First-principles data

Calculations on triclinic MoSn<sub>5</sub>Cd<sub>6</sub>Cu<sub>12</sub>Te<sub>18</sub>Se<sub>5</sub>Br (P1) with r²SCAN+rVV10 (remark: the magnetic order is undecided) yield a highest magnetic moment on any atom of 2.13 μB, a magnetisation μ<sub>0M</sub> of 0.03 T and an energy of the lowest non-ferromagnetic order relative to the ferromagnetic state of 0.0 meV per magnetic atom.
With r2SCAN, we obtain for RhPt3Ge2 (Pmc21) a first-neighbor distance r(Pt–Ge) of 2.43 angstrom and a first-neighbor distance r(Rh–Ge) of 2.48 angstrom.
With r2SCAN, we obtain for ZrTi3As4 (P3m1) a K<sub>0</sub> of 126 GPa.
With r2SCAN, we obtain for W3Al4 (I4/mmm) a W 5d contribution to N(E<sub>F</sub>) in states per eV per W atom of 0.78 and an Al 3p contribution to N(E<sub>F</sub>) in states per eV per Al atom of 0.29.
Calculations on p-type conduction in tetragonal Sn<sub>2</sub>PtFeNb<sub>2</sub> (I-42d) with r²SCAN with spin–orbit coupling (remark: The undoped crystal's own electrons and holes change the coefficient by 10 μV/K or more up to 10¹⁸ per cm³ at 600 K and up to 10¹⁹ at 900 K, and the second set's often at heavier doping and lower temperature too. Those values, of which some even have their sign reversed, hang on the gap, and on giving electrons and holes the same relaxation time. HSE06 gives these bands a gap of 1.08 eV) yield a highest power factor normalised by the relaxation time at 300 K of 18 ×10¹⁰ W/(m K² s), a highest power factor normalised by the relaxation time at 600 K of 47 ×10¹⁰ W/(m K² s) and a highest power factor normalised by the relaxation time at 900 K of 68 ×10¹⁰ W/(m K² s).
With r2SCAN, we obtain for tetragonal CuPtZr<sub>4</sub> (P4/mmm) an unscreened plasma frequency of 3.71 eV, a square root of the mean-square Fermi velocity of 4.17 ×10⁵ m/s, a bulk resistivity × electron mean free path of 16.6 ×10⁻¹⁶ Ω m², a lowest free-carrier plasma energy of 2.89 eV, an ω<sub>p</sub>,max of 4.05 eV and a ρλ along the most favorable axis of 13.8 ×10⁻¹⁶ Ω m².
With r2SCAN, we obtain for monoclinic Zn<sub>4</sub>AuAg (C2/m) an interband ε<sub>2</sub> at 0.5 eV of 50, an interband ε<sub>2</sub> at 0.75 eV of 21, an interband ε<sub>2</sub> at 1 eV of 15, an interband ε<sub>2</sub> at 1.25 eV of 27, an interband ε<sub>2</sub> at 1.5 eV of 25 and an interband ε<sub>2</sub> at 2 eV of 20.
With Eliashberg theory (on r²SCAN's linear response, with PBEsol's spin-orbit correction), we obtain for orthorhombic Sc<sub>3</sub>Te<sub>4</sub> (Cmmm) a Sommerfeld constant from r2SCAN with any spin-orbit coupling correction included of 7.06 mJ/(mol K²), an anisotropic Eliashberg T<sub>c</sub> (r2SCAN, with any spin-orbit correction) of 0.2 K, an EPC constant λ of 0.22, a superconducting critical temperature T<sub>c</sub> (isotropic Migdal–Eliashberg, r2SCAN, with any spin–orbit coupling correction) of 0.0 K, a λ⟨ω²⟩ (r2SCAN, with any SOC correction) of 75 meV² and an ω<sub>ln</sub> of 16.1 meV.
With r²SCAN+rVV10, we obtain for monoclinic SrSb<sub>3</sub>Te<sub>6</sub> (P2<sub>1</sub>/m) a principal EFG component V<sub>zz</sub> at the Sr site of -2.31 ×10²¹ V/m², an asymmetry parameter of the electric field gradient at Sr of 0.25, a Sr quadrupolar coupling constant C<sub>Q</sub> (absolute value) of 17.0 MHz and a highest nuclear quadrupole resonance frequency of strontium of 2.82 MHz.
With r²SCAN+rVV10, we obtain for monoclinic ZnKCsCl<sub>4</sub> (P2<sub>1</sub>/m) an electron band mass of 0.44 m_e.
Calculations on hexagonal Ir<sub>3</sub>YbB<sub>2</sub> (P6/mmm) with r2SCAN yield an asymmetry parameter of the electric field gradient at B of 0.02.
Calculations on orthorhombic Al<sub>5</sub>As<sub>3</sub>S<sub>3</sub> (Pmm2) (at T = 300 K) with r2SCAN yield a frequency ω at which the normalized cumulative κ<sub>L</sub> of 100 nm grains reaches 50% of 86 cm^-1 and a frequency ω at which the normalized cumulative κ<sub>L</sub> of 100 nm grains reaches 90% of 155 cm^-1.
With optB88-vdW, we obtain for trigonal TiSnSSe<sub>3</sub> (P3m1) an average volume per atom of 24 Å^3/atom.
With r²SCAN+rVV10, we obtain for monoclinic C<sub>15</sub>H<sub>17</sub>O<sub>4</sub>P (P2<sub>1</sub>) an E above hull of 145 meV/atom, an energy of cohesion of 4.93 eV/atom and a calculated density of 1.42 g/cm^3.
With r2SCAN, we obtain for trigonal Zn<sub>3</sub>Pt<sub>2</sub>MgSi<sub>2</sub> (P3m1) an interband ε<sub>2</sub> at 0.5 eV of 31, an interband ε<sub>2</sub> at 0.75 eV of 19, an interband ε<sub>2</sub> at 1 eV of 16, an interband ε<sub>2</sub> at 1.25 eV of 13, an interband ε<sub>2</sub> at 1.5 eV of 12 and an interband ε<sub>2</sub> at 2 eV of 14.
Calculations on orthorhombic Ru<sub>2</sub>FeV<sub>5</sub> (Cmmm) with PET-OMat-S (machine-learned potential) yield a shear modulus (VRH average) of 98.94 GPa, a Young's modulus (Voigt–Reuss–Hill average) of 257.3 GPa, a maximum zone-centre phonon frequency ω<sub>max</sub> of the modelled cell of 296.6 cm^-1, an alloy formation enthalpy from the Cmmm parent compounds V<sub>5</sub>Ru<sub>3</sub> and V<sub>5</sub>Fe<sub>3</sub> of 6.951 meV/atom, a polycrystalline Poisson's ratio ν (Hill average) of 0.300 and a longitudinal sound velocity v<sub>l</sub> (polycrystalline) of 6.528 km/s.